Computed values

Compound & Space group & System & Functional & Remark & Result \\
\hline
La1 Mg1 N4 Nb1 Zn1 & I$\bar{4}$ & - & r2SCAN with independent particles and HSE06's gap, where absorption reaches 1 per μm & by direct transitions alone, 0.60 eV above the indirect gap & photon energy at which the absorption coefficient reaches 1 μm⁻¹ 3.65 eV \\
K2 Na3 O4 Tl1 & Pnnm & - & r²SCAN & - & mean Bader atomic volume of potassium 20.6 Å^3; mean Bader atomic volume of sodium 8.8 Å^3; mean Bader atomic volume of thallium 21.4 Å^3; mean Bader atomic volume of oxygen 20.0 Å^3 \\
Al3 Ba2 Pd1 & P6$_{3}$/mmc & - & r²SCAN & - & G 22.4 GPa; Young's modulus 56.3 GPa; ν 0.26; D$_{calc}$ 5.01 g/cc; bulk modulus B 34.7 GPa; universal anisotropy factor A$_{U}$ 0.99 \\
MnH2CPO6 & C2/m & neutral missing oxygen atom, site 8j at 0.21 0.39 0.49, O-rich & r2SCAN+U & - & variation of the total magnetic moment 0.0 Bohr magnetons \\
SrY2F8 & C2 & - & r²SCAN & - & V$_{zz}$(Sr) 3.28 ×10²¹ V/m²; EFG asymmetry parameter η at the Sr site 0.31; absolute value of the nuclear quadrupole coupling constant of strontium 24.2 MHz; highest-frequency Sr NQR line 4.00 MHz; V$_{zz}$(Y) 6.08 ×10²¹ V/m²; EFG asymmetry parameter η at the Y site 0.37 \\
ordered Ga$_{0.6}$Al$_{0.4}$ & Fdd2 & - & r²SCAN & - & unscreened Drude plasma energy 9.36 eV; minimum principal-axis bare plasma energy ħω_p,min 9.14 eV; lowest plasmon energy 14.34 eV; plasmonic quality factor −ε$_{1}$/ε$_{2}$ at 633 nm 2.3; total solar absorptance of an opaque surface 10 %; daylight transmittance of a 10 nm film 8 % \\
Ni1 O1 S1 Sn1 & P$\bar{1}$ & - & r²SCAN & - & volume per atom 16.8 Å³/atom \\
Al1 B2 Ba1 Ga1 O7 & R3 & +2.4% strain applied along the [11$\bar{2}$0] axis & r2SCAN+D4 & without LO-TO splitting & highest optical phonon frequency at Γ 1311 cm-1 \\
Al3 Sr1 Zn1 & Cmcm & - & r²SCAN & - & electronic density of states at the Fermi level N(E$_{F}$) 0.26 per eV per atom \\
a-La$_{0.44}$Ta$_{0.31}$Al$_{0.25}$O$_{1.81}$ & - & - & r2SCAN+rVV10 & a learned potential made the glass & material density 6.43 g/cc \\
As1 S3 Sc1 & P2$_{1}$/m & - & r2SCAN+D4 & - & bulk modulus K 34 GPa \\
MgAgZn2 & Pmmn & - & r²SCAN & - & mean Bader effective charge Q$_{B}$ of Mg 1.58 e; mean Bader effective charge Q$_{B}$ of Ag -0.90 e; mean Bader effective charge Q$_{B}$ of Zn -0.34 e \\
1L-SnSe supported on NbS$_{2}$ & - & - & r2SCAN+rVV10 with HSE06 band edges & this method failed a lab check: a barrier's change between two contacts, against spectra & n-type SBH 1.54 eV; p-type SBH 0.00588 eV \\
Ga6 Ni1 Ru1 Sr2 & C2/m & - & r²SCAN & - & second-order elastic constant C$_{46}$ -27.0 GPa \\
film of Zn(0001) on Ti-terminated Ti$_{2}$AlN(0001) (211 MAX structure) & - & - & r2SCAN+rVV10 & - & equilibrium interface separation d$_{eq}$ 2.26 Å \\
SrSi2-type BaSi$_{2}$ & - & - & r2SCAN + spin-orbit coupling & The undoped crystal's own electrons and holes change the coefficient by 10 μV/K or more up to 10¹⁸ per cm³ at 300 K, up to 10²⁰ at 600 K and up to 10²⁰ at 900 K, and the second set's often at heavier doping and lower temperature too. Those values hang on the gap, and on giving electrons and holes the same relaxation time. r2SCAN usually makes a gap too narrow. HSE06 gives these bands a gap of 0.36 eV & thermoelectric power of the undoped crystal at 300 K with density-of-states scattering 305 μV K⁻¹; thermoelectric power of the undoped crystal at 600 K with density-of-states scattering 184 μV K⁻¹; thermoelectric power of the undoped crystal at 900 K with density-of-states scattering 150 μV K⁻¹ \\
Cr1 O8 V3 Zn2 & R$\bar{3}$ & - & r2SCAN+U & - & effective density of states in the valence band at 300 K 7.4e+20 cm^-3; splitting between the top valence band and the next same-spin band 0.15 eV; energy spacing ΔE between the α- and β-spin valence-band tops 1.12 eV \\
ordered Ge$_{0.5}$Si$_{2.5}$C & Pmm2 & - & HSE & - & lowest zone-centre optic mode frequency (negative when imaginary) 103.2 cm-1 \\
Ag2 Ca3 P4 Zn2 & P$\bar{3}$m1 & substitutional Y impurity at the Ca site (next to 3 Ag, 6 P and 3 Zn), site fraction 1/9 & vdW-DF-cx & doubtful: it includes the strain energy of another functional's geometry & energy of substitution 0.21 eV \\
Mn1 Sb1 Sn1 & Fddd & - & r²SCAN & - & Mn-projected spin moment magnitude from a calculation with spin-orbit coupling 3.60 Bohr magnetons; total spin moment (SOC included) 3.30 μB per formula unit \\
NiFe2Br8 & C2/m & - & r2SCAN+U+rVV10 & - & V$_{zz}$(Ni) 1.44 ×10²¹ V/m²; EFG asymmetry parameter η at the Ni site 0.11; absolute value of the nuclear quadrupole coupling constant of nickel 5.64 MHz; highest-frequency Ni NQR line 2.82 MHz; V$_{zz}$(Fe) -4.06 ×10²¹ V/m²; EFG asymmetry parameter η at the Fe site 0.73 \\
Fe1 Mn2 Mo1 O6 & P1 & - & G0W0 from HSE06 & - & minimum direct quasiparticle gap within a single spin channel (G_0W_0, HSE06 starting point) 1.60 eV; exchange splitting of the conduction band minimum from G0W0 on top of HSE06 0.71 eV; QP energy gap E$_{g}$ from HSE06-based G0W0 1.53 eV; valence band edge spin splitting (HSE06+G0W0) 0.93 eV \\
Cr1 Li4 O6 Sn1 & C2 & - & r2SCAN+U & - & Cr–O nearest-neighbor distance 1.85 Å; Li–O nearest-neighbor distance 1.99 Å; Sn–O nearest-neighbor distance 2.04 Å \\
In5 Sb3 Sn1 Te1 & P1 & hole carriers & r2SCAN + spin-orbit coupling & The undoped crystal's own electrons and holes change the coefficient by 10 μV/K or more up to 10¹⁹ per cm³ at 300 K, up to 10¹⁹ at 600 K and up to 10²⁰ at 900 K, and the second set's often at heavier doping and lower temperature too. Those values, of which some even have their sign reversed, hang on the gap, and on giving electrons and holes the same relaxation time. r2SCAN usually makes a gap too narrow. HSE06 gives these bands a gap of 0.12 eV & thermoelectric power at 900 K and a carrier density of 1e+18 cm⁻³ -62 μV K⁻¹; thermoelectric power at 900 K and a carrier density of 1e+19 cm⁻³ 49 μV K⁻¹; thermoelectric power at 900 K and a carrier density of 1e+20 cm⁻³ 189 μV K⁻¹; thermoelectric power at 900 K and a carrier density of 1e+21 cm⁻³ 76 μV K⁻¹ \\